First-principles data

Calculations on Sc$_{11}$Co$_{4}$Al$_{9}$ [Cmmm, orthorhombic] with r2SCAN yield a nearest neighbours (Sc–Co) of 2.53 Å, a nearest neighbours (Co–Al) of 2.67 Å and a nearest neighbours (Sc–Al) of 2.87 Å. With r²SCAN+rVV10, we obtain for K$_{2}$Mn$_{3}$Te$_{4}$ [Ibam, orthorhombic] a nearest neighbours (Mn–Te) of 2.71 Å and a nearest neighbours (K–Te) of 3.67 Å. Calculations on LiSrGdTe$_{3}$ [Cmcm, orthorhombic] with r²SCAN+rVV10 yield a nearest neighbours (Li–Te) of 2.72 Å, a nearest neighbours (Gd–Te) of 3.11 Å and a nearest neighbours (Sr–Te) of 3.33 Å. With r²SCAN+rVV10, we obtain for Ga3Cl7 [Pna21] a nearest neighbours (Ga–Cl) of 2.14 Å. With r2SCAN, we obtain for orthorhombic NiGe a nearest neighbours (Ni–Ge) of 2.32 Å. Calculations on Pd$_{9}$Cu$_{2}$Zn [P4/mmm, tetragonal] with r2SCAN yield a nearest neighbours (Pd–Cu) of 2.71 Å, a nearest neighbours (Pd–Pd) of 2.71 Å and a nearest neighbours (Pd–Zn) of 2.72 Å. Calculations on Ca$_{3}$(BO$_{3}$)$_{2}$ [P$\bar{1}$, triclinic] with r2SCAN yield a nearest neighbours (B–O) of 1.36 Å and a nearest neighbours (Ca–O) of 2.27 Å. With r²SCAN+rVV10, we obtain for S$_{2}$O$_{6}$I$_{2}$F$_{2}$ [P2$_{1}$2$_{1}$2$_{1}$, orthorhombic] a nearest neighbours (S–O) of 1.42 Å, a nearest neighbours (S–F) of 1.56 Å and a nearest neighbours (I–O) of 2.10 Å. With r2SCAN, we obtain for Sc3Hf4TaN8 [R-3m] a nearest neighbours (Hf–N) of 2.23 Å, a nearest neighbours (Sc–N) of 2.25 Å and a nearest neighbours (Ta–N) of 2.25 Å. With r²SCAN+U, we obtain for Mg2Fe7O12 [C2/c] a nearest neighbours (Fe–O) of 1.88 Å and a nearest neighbours (Mg–O) of 2.06 Å. Calculations on Hf$_{5}$Sn$_{2}$C$_{3}$ [R$\bar{3}$m, rhombohedral] with r2SCAN yield a nearest neighbours (Hf–C) of 2.24 Å and a nearest neighbours (Hf–Sn) of 3.06 Å. With r2SCAN, we obtain for Ba$_{5}$Ni [Cm, monoclinic] a nearest neighbours (Ba–Ni) of 3.03 Å and a nearest neighbours (Ba–Ba) of 3.92 Å. Calculations on Li$_{3}$Y$_{3}$PaS$_{8}$ [R$\bar{3}$m, rhombohedral] with r2SCAN yield a nearest neighbours (Pa–S) of 2.72 Å, a nearest neighbours (Y–S) of 2.75 Å and a nearest neighbours (Li–S) of 2.76 Å. With r2SCAN, we obtain for FePd$_{12}$In$_{3}$ [P4/mmm, tetragonal] a nearest neighbours (Fe–Pd) of 2.70 Å, a nearest neighbours (Pd–Pd) of 2.70 Å and a nearest neighbours (Pd–In) of 2.81 Å. With r²SCAN+rVV10, we obtain for Cs$_{3}$Mg$_{2}$SnCl$_{9}$ [P$\bar{3}$m1, trigonal] a nearest neighbours (Mg–Cl) of 2.50 Å, a nearest neighbours (Sn–Cl) of 2.78 Å and a nearest neighbours (Cs–Cl) of 3.64 Å. Calculations on (PH$_{4}$)(HI$_{2}$) [Cm, monoclinic] with r²SCAN+rVV10 yield a nearest neighbours (P–H) of 1.39 Å and a nearest neighbours (H–I) of 1.86 Å. With r2SCAN, we obtain for NiRhPtAl [I$\bar{4}$m2, tetragonal] a nearest neighbours (Ni–Pt) of 2.60 Å, a nearest neighbours (Ni–Rh) of 2.60 Å and a nearest neighbours (Rh–Al) of 2.60 Å. With r2SCAN, we obtain for Zr$_{3}$AuZn$_{2}$ [P4/mmm, tetragonal] a nearest neighbours (Zr–Zn) of 2.87 Å and a nearest neighbours (Zr–Au) of 2.96 Å. Calculations on AgMoAsO$_{6}$ [P$\bar{3}$1c, trigonal] with r2SCAN yield a nearest neighbours (As–O) of 1.84 Å, a nearest neighbours (Mo–O) of 1.93 Å and a nearest neighbours (Ag–O) of 2.44 Å. Calculations on MnPt$_{6}$Au [P4/mmm, tetragonal] with r2SCAN yield a nearest neighbours (Mn–Pt) of 2.75 Å, a nearest neighbours (Pt–Pt) of 2.75 Å and a nearest neighbours (Pt–Au) of 2.78 Å. With r²SCAN+rVV10, we obtain for MnOSe [Pnma, orthorhombic] a nearest neighbours (Mn–O) of 1.89 Å and a nearest neighbours (Mn–Se) of 2.44 Å. Calculations on Ca2IrPt3Si4 [P-4m2] with r2SCAN yield a nearest neighbours (Pt–Si) of 2.42 Å, a nearest neighbours (Ir–Si) of 2.45 Å and a nearest neighbours (Ca–Pt) of 3.13 Å. With r2SCAN, we obtain for Pd$_{8}$Pt [I4/mmm, tetragonal] a nearest neighbours (Pd–Pd) of 2.76 Å and a nearest neighbours (Pd–Pt) of 2.76 Å. Calculations on Cs$_{2}$UNpS$_{4}$ [P2/m, monoclinic] with r²SCAN+rVV10 yield a nearest neighbours (U–S) of 2.82 Å, a nearest neighbours (Np–S) of 2.83 Å and a nearest neighbours (Cs–S) of 3.48 Å.